Computed values

Within DFT-r2SCAN, ordered Hf0.5Ti0.5Zn (P4/mmm, tetragonal) is found to have a formation energy of -0.2 eV/atom.
Within DFT-r2SCAN, LaIr6Ge4 (P-6m2) is found to have a states at Fermi level with spin-orbit coupling of 0.34 per eV per atom.
RbVO2(HPO4) (Pbca, orthorhombic) was studied in DFT-r2SCAN, where its volume equals 14 Å³/atom.
Within DFT-r2SCAN, intermetallic Ti2VPt (P42/mmc, tetragonal) is found to have a formation energy of -0.6 eV/atom.
The (20-21) surface of AlB2-type UB2 was studied in DFT-r2SCAN, where its surface energy equals 2.8 J/m2.
Within DFT-r2SCAN, Hf2ZrRhAu2Al3 (Amm2, orthorhombic) is found to have a states at Fermi level with spin-orbit coupling of 0.43 per eV per atom.
Within DFT-r2SCAN, monoclinic Cu2SiS3 (Cc, monoclinic) is found to have a largest shear thickness coupling k2 of 0.3 %, a largest clamped film e31f of 0.11 C/m² and a largest harvesting figure of 0.1 GPa.
Within r2SCAN+rVV10, Li2Sr2Nb3O10 (I4/mmm) is found to have a density of 5.09 g/cm³, an energy above competing phases of 9 meV/atom, a cohesive energy of 6.32 eV/atom and a states at Fermi level of 0.19 per eV per atom.